## Hf3Pd12Ga (P4/mmm)
r²SCAN results
R(450 nm): 61 %
R(550 nm): 62 %
R(633 nm): 56 %
R(650 nm): 55 %

## Ni3PtO6 (P21/c)
HSE06 results
highest Ni on-site moment magnitude within atom-centered spheres: 1.48 Bohr magnetons
highest Pt on-site moment magnitude within atom-centered spheres: 0.10 Bohr magnetons

## NiCoP2O7 (C2)
HSE06 results
optical permittivity ε_opt: 3.08
index of refraction (n): 1.76
birefringence δ: 0.023
sub-gap reflectivity R: 0.075
α_e: 11.5 Å³ per formula unit

## Co3CuAl2 (P4mm), -1.5% biaxial strain in the (001) plane
MACE-MPA-0 (machine-learned potential) results
remark: without LO-TO splitting
ω_max(Γ): 288 cm-1

## MgNi3Rh3P4 (P-6m2)
r²SCAN results
density of states at the Fermi level: 0.39 per eV per atom

## monoclinic Y2O3 (C2/m), Mg on Y's site, site 4i at 0.47 0 0.19, in the growth that favours it most
r2SCAN with HSE06 band edges results
E_form (E_F at midgap): 0.05 eV

## tritin tetroxide (Sn3O4) (P42/mbc), temperature: 900, bands: hse06, carriers: holes, doping: 19
strained cells' stresses (r2SCAN) results
longitudinal (P-wave) modulus fed into AMSET: 91 GPa

## SnGeO3 (P21/c), freestanding sheet, 2 layers
r²SCAN results
surface EA: 3.57 eV

## SrAgAsO4 (Cmcm), nitrogen-on-oxygen substitution, site 8f at 0 0.25 0.56
HSE06 results
(0/+) charge transition level above the VBM: 0.54 eV
(0/+) charge transition level below the CBM: 2.58 eV
(-/0) charge transition level above the VBM: 1.55 eV
(-/0) charge transition level below the CBM: 1.57 eV

## LiAgHgBr4 (Imma)
r2SCAN+rVV10 results
Hg–Br nearest-neighbor distance: 2.65 angstrom
Li–Br nearest-neighbor distance: 2.72 angstrom
Ag–Br nearest-neighbor distance: 2.82 angstrom

## strontium peroxide (SrO2) (C2/c)
r²SCAN results
average self-force constant of Sr: 132 N/m
average self-force constant of O: 176 N/m

## indium vanadate-V, antisite vanadium on the indium sublattice
r2SCAN with HSE06 band edges results
remark: further charges may be stable
(+/2+) charge transition level above the VBM: 2.11 eV
(0/+) charge transition level above the VBM: 2.45 eV